At the r2SCAN level, the Mössbauer hyperfine parameters of 99Ru in cubic La3Ru4Sn13 (Pm-3n) shows a Ru IS vs. Ru metal of -0.55 mm/s, a Ru Mössbauer quadrupole coupling constant e²qQ of 0.20 mm/s, a zz component of the Ru electric-field-gradient tensor in its principal axis system of 2.59 ×10²¹ V/m² and a quadrupole asymmetry parameter for ruthenium of 0.00.

At the r2SCAN+rVV10 level, tetragonal C5H12N8O8 (I-4) shows a bulk elastic modulus of 20 GPa.